Calculated properties

## monoclinic MnO6Si2Sr (C2/c)
r2SCAN+U results
E_form: -3.04 eV/atom